YAP (yttrium orthoaluminate), element: O, hole: whole by r²SCAN, with a whole hole -> first inflection of the O K edge with a whole hole 533.9 eV, first peak of the O K edge with a whole hole 536.01 eV, cross-section at the first peak of the O K edge with a whole hole 1.027 Mb, tallest peak of the O K edge with a whole hole 542.1 eV